r²SCAN predicts that Cs2AsOF5 (I4mm, tetragonal) (remark: without LO-TO splitting) has a top optical phonon of 870 cm⁻¹.
r²SCAN+rVV10 predicts that Rb2Tl2PbCl6 (C2/m, monoclinic) has an electron mass (along b) of 0.48 m_e, an electron mass (at 8° from the normal to the ab plane) of 0.50 m_e and an electron mass (at 8° from a) of 2.2 m_e.
rVV10 gives Ru2RhCo4Ni (P4/mmm, tetragonal) (remark: doubtful) a shear modulus (Hill average) of 123.8 GPa, a Young's modulus (Hill average) of 312.8 GPa, an elastic constant C11 of 333.0 GPa, an elastic constant C12 of 149.2 GPa, an elastic constant C13 of 172.0 GPa and an elastic constant C33 of 328.0 GPa.
r²SCAN predicts that Cu3Sb (tricopper antimonide) (P63/mmc, hexagonal) has a volume of 14.6 Å³ per atom.
r²SCAN+rVV10 shifted to the HSE06 gap predicts that VOF3 (vanadium oxytrifluoride) (Pna21, orthorhombic) has a refractive index at 589 nm (along a) of 1.86, a refractive index at 589 nm (along b) of 1.89 and a refractive index at 589 nm (along c) of 1.84.
r²SCAN+U predicts that Mg9V16O25 (C2/m, monoclinic) has a density of 4.86 g/cm³ and an energy above competing phases of 11 meV/atom.
r²SCAN gives PtO2 (platinum dioxide) (P-31m, trigonal) a net moment of 0.00 μB per atom.
r²SCAN predicts that ScAu7Zn5 (Imm2, orthorhombic) has a states at the Fermi level of 0.36 per eV per atom.
r²SCAN+rVV10 gives Y4FeCl4 (C2/c) a nearest neighbours (Y–Cl) of 2.82 Å and a nearest neighbours (Y–Fe) of 2.84 Å.
r²SCAN+rVV10 predicts that KCuTe (P63/mmc, hexagonal) has a shear modulus of 23 GPa and a Young's modulus of 56 GPa.
r²SCAN gives AgMnIn4S8 (R3m, rhombohedral) a mean phonon frequency (Ag) of 85 cm-1, a mean phonon frequency (Mn) of 169 cm-1, a mean phonon frequency (In) of 115 cm-1 and a mean phonon frequency (S) of 233 cm-1.
r²SCAN predicts that Sr8PdGa2 (C2/m, monoclinic) has a nearest neighbours (Sr–Ga) of 3.23 Å and a nearest neighbours (Sr–Pd) of 3.29 Å.
r²SCAN+rVV10 gives a neutral Mo vacancy (next to 4 Se and 2 Te) in WMoSe2Te2 (Pmm2) (24-atom cell) a mean outward shift of the defect site's first shell of neighbours of -0.039 Å and a largest shift of a host atom of 0.137 Å.
r²SCAN+rVV10 gives a Mg4TeSe2S(114) slab (P-4m2, tetragonal) (Mg2Se termination above TeS) a tensile surface stress averaged over directions of 0.1 N/m.
r²SCAN predicts that Y4NiPd3 (Pmm2) has a mean Bader charge (Y) of 1.61 e, a mean Bader charge (Ni) of -1.47 e and a mean Bader charge (Pd) of -1.66 e.
HSE06 + SOC gives chalcopyrite cadmium silicon arsenide a undoped Seebeck coefficient with scattering by density of states (900 K) of -789 μV/K.
r²SCAN gives PtSe2 (platinum diselenide) (Fd-3m, cubic) (temperature: 100) a lattice thermal conductivity along c at 100 K by the Boltzmann equation in r2SCAN of 97.38 W/(m K).
HSE06 predicts that NaGaCr2O8 (C2/m, monoclinic) ((100) plane strained biaxially by +2.4%) has a calculated band gap of 3.66 eV.
r²SCAN gives Cs2LiVO4 (Cmc21, orthorhombic) a refractive indices for light polarised (along a) of 1.724, a refractive indices for light polarised (along b) of 1.706 and a refractive indices for light polarised (along c) of 1.720.
PBEsol gives B4AlP3As2 (Imm2, orthorhombic) a hole mass (harmonic mean over directions) of 0.310 m_e, a shear modulus (Hill average) of 105.3 GPa, a Young's modulus (Hill average) of 250.4 GPa, a Poisson's ratio (Hill average) of 0.189 and a Vickers hardness (empirical estimate) of 15.90 GPa.
r²SCAN gives Sr3PtZn2 (Pnma, orthorhombic) a states at the Fermi level of 0.67 per eV per atom.
r²SCAN gives HfTi2S (Cmcm, orthorhombic) an elastic constant (C11) of 259 GPa, an elastic constant (C12) of 83.0 GPa, an elastic constant (C13) of 112 GPa, an elastic constant (C22) of 280 GPa, an elastic constant (C23) of 94.9 GPa and an elastic constant (C33) of 233 GPa.
LDA predicts that Ag2CdSiS4 (I-42m, tetragonal) has a mean electron mass of 0.16 electron masses.
r²SCAN gives Sc4Al3GaO12 (P-1, triclinic) an energy of formation of -3.41 eV per atom.
r²SCAN gives a Co substitutional on Mn in Rb3MnH5 (I4/mcm, tetragonal) (1 out of 4) (remark: not the ground state) a net spin moment of the cell of 18 μB and a largest spin moment on one atom of 3.681 μB.
LDA gives Ti2Sn (P63/mmc, hexagonal) (remark: doubtful: the average over energy may be far from the value at the Fermi level itself, and can even change the other way) a density of states within about 0.2 eV of the Fermi level of 0.663 states/eV per atom.
r²SCAN+rVV10 gives amorphous silicon-carbon-nitrogen-hydrogen (38 at.% Si, 21 at.% C, 12 at.% N and 29 at.% H, ρ = 2.510 g/cm³) (remark: a learned potential made the glass; this method failed its lab check; its conductivities tend to be low) a Allen-Feldman thermal conductivity (100 K) of 0.405 W/(m K), a Allen-Feldman thermal conductivity (150 K) of 0.628 W/(m K), a Allen-Feldman thermal conductivity (200 K) of 0.795 W/(m K), a Allen-Feldman thermal conductivity (250 K) of 0.920 W/(m K), a Allen-Feldman thermal conductivity (400 K) of 1.15 W/(m K) and a Allen-Feldman thermal conductivity (500 K) of 1.22 W/(m K).
r²SCAN+D3(BJ) predicts that AlSeCl (Pmmn) has an energy of formation of -1.29 eV per atom.
r²SCAN+rVV10 predicts that Cs2SnPoSe2 (C2/m, monoclinic) has a mean Bader charge (Cs) of 0.79 e, a mean Bader charge (Sn) of 1.03 e, a mean Bader charge (Po) of -0.69 e and a mean Bader charge (Se) of -0.96 e.
r²SCAN+rVV10 with HSE06 band edges gives Cu(111) deposited on Ba3Nb2O8(0001) (remark: this method failed a lab check: a barrier's change between two metals on one substrate) an electron barrier of 3.37 eV and a hole barrier of 2.82 eV.
r²SCAN predicts that Zr32C31 (Pm-3m, cubic) has an elastic constant (C11) of 463 GPa, an elastic constant (C12) of 104 GPa and an elastic constant (C44) of 162 GPa.
r²SCAN predicts that Mn3NiP2 (Pmc21, orthorhombic) has a calculated band gap of 0.00 eV.